Computed values

With r2SCAN, we obtain for CaCo2Ge2 (I4/mmm) a unit cell volume of 159.3 Å³, a number of formula units Z of 2 and a volume per atom of 15.93 Å³. With PBEsol, we obtain for GePbSi3C4Sn (P1) a unit cell volume of 144.5 Å³ and a number of atoms in the cell of 10. With r2SCAN, we obtain for YPtBr (P-3m1) a unit cell volume (6 atoms) of 164.1 Å³. With r²SCAN+rVV10, we obtain for Zn3O2Te (P1) a unit cell volume (Z = 12) of 1238 Å³. Calculations on K2NaAuF6 (Fm-3m) with SevenNet-0 (machine-learned potential) yield a unit cell volume of 673.9 Å³, a number of formula units Z of 4 and a volume per atom of 16.85 Å³. Calculations on Rh6CuNiAl4 (I4/mmm) with r2SCAN yield a unit cell volume (24 atoms) of 312.4 Å³. With LAK, we obtain for TiN (titanium nitride) (P-6m2) a unit cell volume (2 atoms) of 20.19 Å³ and a volume per atom of 10.09 Å³. Calculations on BiGaO3 (Cm) with r²SCAN-L yield a unit cell volume (10 atoms) of 131.5 Å³. Calculations on SnCl3Br (Pmn21) with optB88-vdW yield a unit cell volume (10 atoms) of 324.4 Å³. With HSE06, we obtain for WIr2Cu (I4/mmm) a unit cell volume (8 atoms) of 111.0 Å³. Calculations on Pd2Au2Zn (C2/m) with r2SCAN yield a unit cell volume of 313.4 Å³, a number of atoms in the cell of 20 and a volume per atom of 15.67 Å³. Calculations on LaGeSbO6 (P312) with r2SCAN yield a unit cell volume (9 atoms) of 119.4 Å³. With GFN1-xTB (tight binding), we obtain for Cu7Pb (Fm-3m) a unit cell volume of 496.9 Å³ and a number of atoms in the cell of 32. Calculations on Ag2InAsS4 (I-4) with r2SCAN yield a unit cell volume (16 atoms) of 392.7 Å³. Calculations on DyAgSi (P-62m) with r2SCAN yield a unit cell volume of 178.4 Å³, a number of atoms in the cell of 9 and a volume per atom of 19.82 Å³. Calculations on Ag2MgZrSeS3 (Pm) with r2SCAN yield a unit cell volume (Z = 1) of 175.5 Å³. With HSE06+D3, we obtain for Bi4SeSTe4 (Pm) a unit cell volume of 325.1 Å³ and a number of formula units Z of 1. With r2SCAN, we obtain for Y2Ir3Ge4 (Cmce) a unit cell volume (Z = 4) of 625.3 Å³. Calculations on Mg5Zn2O7 (C2/m) with PBEsol yield a unit cell volume of 264.7 Å³, a number of formula units Z of 2 and a volume per atom of 9.455 Å³. With r2SCAN, we obtain for Sr2NiH6 (I4/mmm) a unit cell volume of 204.5 Å³ and a number of formula units Z of 2. With r2SCAN, we obtain for Ta4Rh4As3P (Pm) a unit cell volume (12 atoms) of 180.4 Å³ and a volume per atom of 15.03 Å³. With PET-OMAD-S (machine-learned potential), we obtain for KS (dipotassium disulfide) (P-62m) a unit cell volume of 355.4 Å³, a number of atoms in the cell of 12 and a volume per atom of 29.62 Å³. With r2SCAN, we obtain for RaSr3Pd2O4F4 (P4mm) a unit cell volume (Z = 1) of 221.5 Å³ and a volume per atom of 15.82 Å³. Calculations on TiMnAl (P3m1) with r2SCAN yield a unit cell volume (6 atoms) of 91.08 Å³ and a volume per atom of 15.18 Å³.